Calculated properties

With vdW-DF2, we obtain for LiSr2CuO4 [P4/mmm] a volume of the unit cell of 114.8 Å³ and a number of atoms in the cell of 8.